* Mg₂Ir₅SnB₂ (space group P4/mbm): r2SCAN mean Bader charge (Mg) 1.67 e, mean Bader charge (Ir) -0.90 e, mean Bader charge (Sn) 0.87 e, mean Bader charge (B) 0.16 e
* Ca₂Ni₂In (space group C2/c): r2SCAN mean Bader charge (Ca) 1.31 e, mean Bader charge (Ni) -0.98 e, mean Bader charge (In) -0.65 e
* ScPt₉Al₂ (space group P4/mmm): r2SCAN mean Bader charge (Sc) 1.71 e, mean Bader charge (Pt) -0.67 e, mean Bader charge (Al) 2.15 e
* YCo₂Ga₃ (space group P6/mmm): r2SCAN mean Bader charge (Y) 1.64 e, mean Bader charge (Co) -0.45 e, mean Bader charge (Ga) -0.25 e
* YZr2Rh (space group Immm): r2SCAN mean Bader charge (Y) 1.43 e, mean Bader charge (Zr) 0.42 e, mean Bader charge (Rh) -2.28 e
* Au₆AlSn (space group C2/m): r2SCAN mean Bader charge (Au) -0.47 e, mean Bader charge (Al) 1.98 e, mean Bader charge (Sn) 0.84 e
* K₂BaPb₄ (space group C2/c): r2SCAN mean Bader charge (K) 0.72 e, mean Bader charge (Ba) 1.28 e, mean Bader charge (Pb) -0.68 e
* BiInS₂ (space group C2/c): r²SCAN+rVV10 mean Bader charge (Bi) 0.53 e, mean Bader charge (In) 1.43 e, mean Bader charge (S) -0.98 e